1. CsRb2TlRe4Te8Se2 (space group #146): r2SCAN+rVV10 volume 34.9 Å³/atom
2. PdAuAgSn (space group #119): PET-OMat-S (machine-learned potential) (remark: doubtful: it relaxed to a cell whose proportions differ from the given one's by over 8%) volume 18.4 Å³/atom
3. Au2ZnBi (space group P21/m): r2SCAN meta-GGA volume 20.4 Å³/atom
4. Cd2SbBr (space group #122): r2SCAN+rVV10 volume 34.1 Å³/atom
5. TiSi (titanium monosilicide) (space group #65): DFT-LDA volume 13.7 Å³/atom
6. MgFeAlCr3O8 (space group #1): r2SCAN+U volume 10.2 Å³/atom
7. CdGaSbS (space group #160): r2SCAN+rVV10 volume 26.8 Å³/atom
8. Cd2SnSSe2 (space group #156): HSE06 hybrid DFT volume 30.4 Å³/atom
9. AcNiH4 (space group #11): r2SCAN meta-GGA volume 10.8 Å³/atom
10. CaNi2Cu (space group R-3m): r2SCAN meta-GGA volume 14.5 Å³/atom
11. Al4GaNAs4 (space group I-4): PET-OMAD-S (machine-learned potential) volume 19.5 Å³/atom
12. Ba1.8Ca0.2CuO3 (space group #71), random alloy: r2SCAN meta-GGA volume 16.6 Å³/atom